| Formula | Space group | Case | Functional | Remark | Result |
|---|---|---|---|---|---|
| C6H4Cu2N4S2 | No. 14 | - | r2SCAN and r2SCAN+rVV10 | - | frequency of the highest polar LO mode 3180 cm^-1 |
| Ni3Rh | Pm-3m | - | PBEsol | - | lowest ω_opt(Γ) (< 0 if imaginary) 181.1 cm^-1 |
| α-SnO | P4/nmm | K on Sn's site next to a vacancy of O | HSE06 | at or just beyond a band edge in HSE06 | (+/−) level relative to the valence band maximum 0.66 eV |
| Cu8GaAl2 | P-1 | (100) surface, 7.1 Å film | r²SCAN | - | mean nearest-neighbor separation 2.454 Å; slab thickness between the outermost nuclei 6.339 Å; shortest interatomic distance d_min 2.374 Å |
| RbCuMoCl6 | C2 | - | r2SCAN+U+rVV10 shifted to the HSE06 gap | - | long-wavelength index of refraction 1.84; ion-clamped dielectric constant 3.39; refractive index n (λ = 589 nm) 1.93; Δn (long-wavelength limit) 0.126; birefringence Δn at 589 nm 0.583; direct absorption edge (α = 1 μm⁻¹) 1.73 eV |
| ThCr2Si2-type LaNi2As2 | - | -1.5% equibiaxial strain in (001) | r²SCAN | - | lowest ω_opt(Γ) (< 0 if imaginary) 26.25 cm^-1 |
| 6H-BaRuO3 | P63/mmc | at 600 K | r²SCAN | - | cubic anharmonicity of the forces at classical thermal amplitudes as a percentage of the harmonic term 26; four-phonon percentage of the total scattering rate of heat-carrying phonons 24; wave-like tunneling share of κ_L in percent 36 |
| GdTiSbO6 | P312 | temperature: 300 | HSE06 | - | four-phonon scattering fraction for heat-carrying phonons at room temperature (BTE, HSE06) 5.0 %; thermal-conductivity-weighted median phonon mean free path at room temperature from HSE06 BTE calculations 37.2 nm |
| amorphous Al60Hf40 oxide | - | - | r²SCAN | a learned potential made the glass | static dielectric constant 12.928 |
| Ag2Bi2SeS3 | No. 44 | - | r²SCAN | - | E_hull 49 meV per atom; E_coh 2.98 eV/atom; crystal density 7.22 g/cm^3; heat of formation with spin-orbit effects included -0.200 eV/atom |
| Mg2ScSbO6 | No. 148 | - | r²SCAN | - | net magnetic moment μ 0.00 μB/atom |
| Ca2BeSiF2 | No. 194 | - | r²SCAN | - | modulus of rigidity 54 GPa; Young's modulus E 130 GPa |
| okayamalite (Ca2SiB2O7) | - | substitutional lanthanum impurity at the calcium site, growth conditions most conducive to defect formation | r2SCAN with HSE06 band edges | - | formation energy at the VBM for charge state +1 -3.30 eV; formation energy at the VBM for charge state 0 3.19 eV; formation energy at the VBM for charge state -1 9.06 eV; formation energy at the VBM for charge state -2 16.16 eV; formation energy at the VBM for charge state -3 22.75 eV |
| Sr8V6O19 | No. 5 | - | r2SCAN+U | - | shortest V–O distance 1.70 Å; shortest Sr–O distance 2.44 Å |
| Ta3W(PO4)6 | No. 146 | at 300 kelvin | r2SCAN+U | - | C_V 1.87 MJ/(m³ K) |
| Ca3PbSe4 | No. 123 | - | TASK | - | m_e* 0.20 m₀ |
| C7H19Cl2N3OPtS | No. 9 | - | r2SCAN+rVV10 | - | E_hull 209 meV per atom; E_coh 4.01 eV/atom; crystal density 2.13 g/cm^3; heat of formation with spin-orbit effects included -0.265 eV/atom |
| TiTc | No. 221 | - | r²SCAN | - | plasma energy ħω_p 7.77 eV; Fermi velocity v_F (rms) 6.58 ×10⁵ m/s; ρ·λ 5.70 ×10⁻¹⁶ Ω m² |
| Cu2CdSiS2Te2 | No. 5 | +1% axial strain in the [001] direction | HSE06 | - | lowest ω_opt(Γ) (< 0 if imaginary) 53.13 cm^-1 |
| MgRuIn2 | No. 63 | substitutional osmium impurity at the ruthenium site, 1/6 substitution | r²SCAN | - | cell parameter a 3.452 Å; cell parameter along the b axis 10.46 Å; unit-cell parameter c 8.694 Å; average nearest-neighbor distance at the 11-coordinate dopant site 2.918 Å; relative change in volume per atom 0.154 % |
| (NH4)2In2B2P4O16(OH)2 | No. 2 | - | r²SCAN | - | mean N Bader volume 15.2 Å^3; mean H Bader volume 2.4 Å^3; mean In Bader volume 11.4 Å^3; mean B Bader volume 1.1 Å^3; mean P Bader volume 2.8 Å^3; mean O Bader volume 15.7 Å^3 |
| Cd3BeO4 | No. 31 | - | HSE06 | - | net magnetic moment μ 0.00 μB/atom |
| TiCl4·5H2O | C2/c | - | r2SCAN+rVV10 | - | E_hull 0.0 meV per atom; E_coh 3.71 eV/atom; crystal density 1.96 g/cm^3 |
| Y3PtAl3Sn2 | No. 189 | in the Y3CoAl3Sn2 lattice | PBEsol | - | N(E) within ~0.2 eV of E_F 0.482 states/eV per atom |
| CoAuBi3 | No. 11 | +1% equibiaxial strain in (001) | PET-OMat-S (machine-learned potential) | without LO-TO splitting | highest Γ-point phonon frequency 198 cm^-1 |
| La2InSbTe6 | Cm | - | HSE06+D3(BJ) | doubtful: it includes the strain energy of another functional's geometry | formation energy -0.90 eV/atom |
| C15H12CoN6O3(100) surface | No. 2 | terminated by N (out of CNH2), with N, C (out of C3NH), C, C, 2 C, H, C2NH (out of C3NH), C, C, NH, CH2 (out of CNH2) and H beneath, from the bulk band edges | HSE06 | - | VBM depth below vacuum 6.10 eV |
| Li4Sr2CaSi2N6 | No. 12 | - | r²SCAN | - | average volume per atom 12.2 A^3/atom |
| Ga7AlAs8 | F-43m | - | r²SCAN | - | dimensionless Fröhlich coupling strength for electrons 0.066; e⁻ polaron binding energy 2.4 meV; electron polaron effective mass 0.064 m₀; hole–LO-phonon Fröhlich coupling α_h 0.166; E_bind of the hole polaron 6.0 meV; polaron-renormalised hole mass 0.42 m₀ |
| RbPbBiBr6 | No. 163 | - | r2SCAN with spin–orbit coupling | - | r2SCAN band gap with spin-orbit coupling 2.52 eV |
| La2Ni4IrGe3 | No. 115 | - | r²SCAN | - | average volume per atom 17.1 A^3/atom |
| CuAl5Te8 | No. 5 | - | r²SCAN | signs depend on the cell's orientation | second harmonic generation (SHG) coefficient d16 -38.5 pm/V; second harmonic generation (SHG) coefficient d23 35.7 pm/V; second harmonic generation (SHG) coefficient d22 -8.20 pm/V; second harmonic generation (SHG) coefficient d14 0.77 pm/V |